Bi4As3Se (Pm) / r²SCAN+rVV10 / shear modulus: 17.1 GPa / Young's modulus: 45.7 GPa / Poisson ratio: 0.34 / density: 8.55 g/cm³ / hydrostatic bulk modulus: 45.3 GPa / universal anisotropy index: 4.6
C6H10Cl2CuN14 (P2_1/c) / r²SCAN+rVV10 shifted to the HSE06 gap / refractive index at 589 nm (at 20° from c): 1.65 / refractive index at 589 nm (along b): 1.78 / refractive index at 589 nm (at 21° from a): 1.91
Hf2Si deposited on Si (111), with As segregation / r2SCAN / interface energy: 0.84 J/m²
GdScGe2O7 (C2) / r2SCAN / volume: 13.2 Å³ per atom